DFT results

Task: estimate the r²SCAN result for LaMg₂Cu₂Sn₂ [R3̄m].
Answer: average Bader volume of La 24.1 Å³, average Bader volume of Mg 7.5 Å³, average Bader volume of Cu 21.1 Å³ and average Bader volume of Sn 36.2 Å³

Q: What does r²SCAN give for Ti₅Sn [Cmmm]?
A: The average Bader volume of Ti is 15.4 Å³ and the average Bader volume of Sn is 29.4 Å³.

Task: estimate the r²SCAN+rVV10 result for KLiThS3 [Cmcm].
Answer: average Bader volume of K 21.7 Å³, average Bader volume of Li 3.4 Å³, average Bader volume of Th 21.0 Å³ and average Bader volume of S 35.1 Å³

Q: What does r²SCAN+U give for BaNi(CO₃)₂ [R3̄]?
A: The average Bader volume of Ba is 23.9 Å³, the average Bader volume of Ni is 8.8 Å³, the average Bader volume of C is 3.3 Å³ and the average Bader volume of O is 13.9 Å³.

Q: What does r²SCAN give for YNi₂Ge [Pnma]?
A: The average Bader volume of Y is 14.8 Å³, the average Bader volume of Ni is 15.4 Å³ and the average Bader volume of Ge is 17.2 Å³.

Task: estimate the r²SCAN result for κ-Hf₉Mo₄Ge.
Answer: average Bader volume of Hf 18.5 Å³, average Bader volume of Mo 22.4 Å³ and average Bader volume of Ge 25.4 Å³

Task: estimate the r²SCAN+U result for In₂WO₄ [P3̄m1].
Answer: average Bader volume of In 28.2 Å³, average Bader volume of W 11.4 Å³ and average Bader volume of O 16.9 Å³

Task: estimate the r²SCAN result for CaHf₇O₁₅ [P1].
Answer: average Bader volume of Ca 11.2 Å³, average Bader volume of Hf 9.9 Å³ and average Bader volume of O 12.5 Å³